DFT results

r²SCAN predicts that Hg2SeTe (Cm) has a unit-cell volume of 260.3 Å³, a number of formula units Z of 2 and a volume per atom of 32.54 Å³.

r2SCAN+rVV10 predicts that (H3O)2NaAl3F12 (R-3m) has a unit-cell volume (hexagonal axes) of 763.9 Å³ and a number of formula units Z of 3.